First-principles data

When tetragonal Ba$_2$IrO$_4$ in No. 139 is calculated with PBEsol, the unit cell volume (14 atoms) is 209.2 Å³ and the volume per atom is 14.94 Å³. We ran PET-OMAD-S (machine-learned potential) on Sc3Al2N5 in I4/mmm and found that its unit cell volume is 202.6 Å³ and its number of formula units Z is 2. When NbWC2 in Pmm2 is calculated with PET-MAD-S 1.6 (machine-learned potential), the unit cell volume is 44.41 Å³ and the number of formula units Z is 1. We ran r2SCAN on orthorhombic Au$_5$Ag$_4$In$_2$ in No. 55 and found that its unit cell volume (Z = 2) is 411.5 Å³ and its volume per atom is 18.70 Å³. We ran PBEsol on K2As4S7 in C2/c and found that its unit cell volume is 1266 Å³ and its number of atoms in the cell is 52. When MgHgSe2 in P-4m2 is calculated with PET-OMat-S (machine-learned potential), the unit cell volume (8 atoms) is 230.7 Å³ and the volume per atom is 28.83 Å³. When tetragonal Rb$_2$MnF$_5$ in No. 123 is calculated with r2SCAN, the unit cell volume (Z = 1) is 152.0 Å³. We ran r2SCAN+rVV10 on hexagonal Ag$_3$Sn in No. 194 and found that its unit cell volume is 148.4 Å³ and its number of atoms in the cell is 8. When tetragonal Ga$_2$AlN$_3$ in No. 119 is calculated with PBE, the unit cell volume is 136.6 Å³ and the number of formula units Z is 2. We ran MACE-MPA-0 (machine-learned potential) on rhombohedral ZnSnN$_2$ in No. 160 and found that its unit cell volume (hexagonal axes) is 169.2 Å³ and its number of formula units Z is 3. When CoNiSi4 in R-3m is calculated with PBEsol, the unit cell volume (hexagonal axes, 18 atoms) is 229.2 Å³. When tetragonal VSi$_2$ in No. 139 is calculated with r2SCAN+D3(BJ), the unit cell volume is 73.93 Å³ and the number of formula units Z is 2. When orthorhombic YTaGe$_2$ in No. 26 is calculated with r2SCAN, the unit cell volume is 151.9 Å³ and the number of formula units Z is 2. When monoclinic MgZn$_3$Hg$_2$S$_5$Se in No. 8 is calculated with r2SCAN, the unit cell volume (24 atoms) is 541.2 Å³. We ran LDA on cubic Mn$_5$Si$_3$O$_{12}$ in No. 230 and found that its unit cell volume is 1573 Å³, its number of formula units Z is 8 and its volume per atom is 9.830 Å³. We ran r2SCAN+U on trigonal KCu$_2$MoF$_6$ in No. 149 and found that its unit cell volume (Z = 1) is 153.4 Å³. When La2Sc2Si3 in P-6m2 is calculated with PET-OMAD-S (machine-learned potential), the unit cell volume is 195.8 Å³ and the number of atoms in the cell is 7. When hexagonal MoN in No. 194 is calculated with optB88-vdW, the unit cell volume is 81.21 Å³ and the number of atoms in the cell is 8. When tetragonal CaPbHfNbO$_6$ in No. 129 is calculated with PBEsol, the unit cell volume (Z = 2) is 264.8 Å³. We ran PBE on trigonal NbCrCN in No. 156 and found that its unit cell volume (4 atoms) is 39.26 Å³. We ran HSE06 on trigonal PdCo$_2$PtGe$_2$ in No. 156 and found that its unit cell volume is 80.82 Å³ and its number of atoms in the cell is 6. When fcc Ti is calculated with PBEsol, the unit cell volume is 66.76 Å³ and the number of atoms in the cell is 4. We ran r2SCAN on orthorhombic Na$_4$AuTl in No. 69 and found that its unit cell volume is 1263 Å³ and its number of atoms in the cell is 48. We ran r2SCAN+rVV10 on rock-salt MgS in No. 225 and found that its unit cell volume is 139.0 Å³ and its number of formula units Z is 4. We ran r2SCAN+rVV10 on orthorhombic C$_4$N$_4$Te in No. 19 and found that its unit cell volume is 567.4 Å³ and its number of atoms in the cell is 36. When Ta2NbGaN in Cmc21 is calculated with PET-OMat-S (machine-learned potential), the unit cell volume is 293.7 Å³, the number of formula units Z is 4 and the volume per atom is 14.68 Å³. When Sn2PtS4Se2 in Cm is calculated with r2SCAN+D3(BJ), the unit cell volume (18 atoms) is 407.5 Å³. When tetragonal Ta$_3$Ti$_5$ in No. 123 is calculated with r2SCAN, the unit cell volume is 139.6 Å³, the number of formula units Z is 1 and the volume per atom is 17.45 Å³. We ran r2SCAN+rVV10 on LaMnAsO in Cmcm and found that its unit cell volume is 295.4 Å³ and its number of formula units Z is 4. We ran rev-vdW-DF2 on tetragonal ScHfZnCd in No. 99 and found that its unit cell volume (4 atoms) is 77.78 Å³ and its volume per atom is 19.44 Å³. We ran LDA on rhombohedral CaZrNi$_2$Sb$_2$ in No. 160 and found that its unit cell volume (hexagonal axes) is 340.5 Å³, its number of atoms in the cell is 18 and its volume per atom is 18.92 Å³. We ran revPBE+D3(BJ) on MgO in Fm-3m and found that its unit cell volume is 73.77 Å³, its number of formula units Z is 4 and its volume per atom is 9.221 Å³.